Calculated properties

Q: What does r2SCAN meta-GGA give for cubic PdSbAs (space group P2_13)?
A: The unscreened plasma energy of the conduction electrons is 2.55 eV, the lowest-energy plasmon is 17.64 eV, the solar absorptance of an opaque sample is 41 %, the luminous transmittance of a 10 nm thick film is 13 % and the avg. Im ε_inter for λ from 800 to 2500 nm is 32.

Q: What does r2SCAN meta-GGA give for monoclinic PdP4 (space group P2_1/c)?
A: The unscreened plasma energy of the conduction electrons is 3.84 eV, the lowest principal unscreened plasma frequency is 3.08 eV, the lowest-energy plasmon is 19.81 eV, the solar absorptance of an opaque sample is 54 %, the luminous transmittance of a 10 nm thick film is 42 % and the hyperbolic bandwidth is 0.00 eV.

Q: What does r2SCAN meta-GGA give for Sr2InSn2 (space group P4/mnc)?
A: The unscreened plasma energy of the conduction electrons is 2.72 eV, the lowest principal unscreened plasma frequency is 1.07 eV, the lowest-energy plasmon is 11.08 eV, the LSPR quality factor −ε′/ε″ (λ = 633 nm) is 0.15, the solar absorptance of an opaque sample is 45 % and the luminous transmittance of a 10 nm thick film is 27 %.

Q: What does r2SCAN meta-GGA give for orthorhombic Y5Sn2Si2 (space group Cmce)?
A: The unscreened plasma energy of the conduction electrons is 2.31 eV, the lowest principal unscreened plasma frequency is 1.47 eV, the lowest-energy plasmon is 14.12 eV, the solar absorptance of an opaque sample is 52 %, the luminous transmittance of a 10 nm thick film is 35 % and the hyperbolic bandwidth is 0.00 eV.

Q: What does r2SCAN meta-GGA give for tetragonal CaMg12 (space group I4/mmm)?
A: The unscreened plasma energy of the conduction electrons is 4.86 eV, the lowest principal unscreened plasma frequency is 4.55 eV, the lowest-energy plasmon is 10.53 eV, the LSPR quality factor −ε′/ε″ (λ = 633 nm) is 2.1, the solar absorptance of an opaque sample is 15 % and the luminous transmittance of a 10 nm thick film is 25 %.

Task: estimate the r2SCAN meta-GGA result for cubic Ba2InTiO6 (space group Fm-3m).
Answer: unscreened plasma energy of the conduction electrons 1.88 eV, lowest-energy plasmon 1.24 eV, width of the transparent region above the plasmon frequency 2.81 eV, solar absorptance of an opaque sample 79 %, luminous transmittance of a 10 nm thick film 95 % and avg. Im ε_inter for λ from 800 to 2500 nm 1.4

Task: estimate the r2SCAN meta-GGA result for orthorhombic V3Mn4Ge (space group Pmmm).
Answer: unscreened plasma energy of the conduction electrons 3.34 eV, lowest principal unscreened plasma frequency 2.75 eV, lowest-energy plasmon 16.97 eV, solar absorptance of an opaque sample 47 %, luminous transmittance of a 10 nm thick film 21 % and hyperbolic bandwidth 0.00 eV

Q: What does r2SCAN meta-GGA give for cubic BaBe13 (space group Fm-3c)?
A: The unscreened plasma energy of the conduction electrons is 2.62 eV, the lowest-energy plasmon is 14.68 eV, the solar absorptance of an opaque sample is 47 %, the luminous transmittance of a 10 nm thick film is 30 % and the avg. Im ε_inter for λ from 800 to 2500 nm is 34.

Task: estimate the r2SCAN meta-GGA result for Ba5Pd2Ag (space group I4/mcm).
Answer: unscreened plasma energy of the conduction electrons 1.76 eV, lowest principal unscreened plasma frequency 1.51 eV, lowest-energy plasmon 7.27 eV, LSPR quality factor −ε′/ε″ (λ = 633 nm) 0.55, solar absorptance of an opaque sample 45 % and luminous transmittance of a 10 nm thick film 45 %

Task: estimate the r2SCAN meta-GGA result for cubic BaNiAl (space group P2_13).
Answer: unscreened plasma energy of the conduction electrons 2.75 eV, lowest-energy plasmon 10.46 eV, LSPR quality factor −ε′/ε″ (λ = 633 nm) 0.11, solar absorptance of an opaque sample 48 %, luminous transmittance of a 10 nm thick film 28 % and avg. Im ε_inter for λ from 800 to 2500 nm 20

Q: What does r2SCAN meta-GGA give for orthorhombic HfPd2 (space group Cmcm)?
A: The unscreened plasma energy of the conduction electrons is 3.81 eV, the lowest principal unscreened plasma frequency is 2.16 eV, the lowest-energy plasmon is 11.29 eV, the solar absorptance of an opaque sample is 50 %, the luminous transmittance of a 10 nm thick film is 27 % and the hyperbolic bandwidth is 0.00 eV.

Q: What does r2SCAN meta-GGA give for cubic MgZrAg2 (space group Fm-3m)?
A: The unscreened plasma energy of the conduction electrons is 4.18 eV, the lowest-energy plasmon is 11.98 eV, the LSPR quality factor −ε′/ε″ (λ = 633 nm) is 0.13, the solar absorptance of an opaque sample is 44 %, the luminous transmittance of a 10 nm thick film is 35 % and the avg. Im ε_inter for λ from 800 to 2500 nm is 32.